Computed values

We ran GGA-PBEsol on RaNaAgSiS₄ [C2] and found that its cell volume V is 379.4 Å³ and its number of formula units Z is 2.
When MoNSeO₇ [P1̄] is calculated with r2SCAN+rVV10, the cell volume V is 556.4 Å³, the number of atoms in the cell is 40 and the volume per atom is 13.91 Å³.
When hexagonal Gd2O3 [P-3m1] is calculated with GGA-PBE, the unit cell volume (5 atoms) is 72.34 Å³.
When VMoPd [P4/nmm] is calculated with r²SCAN, the volume of the conventional unit cell (Z = 2) is 87.61 Å³.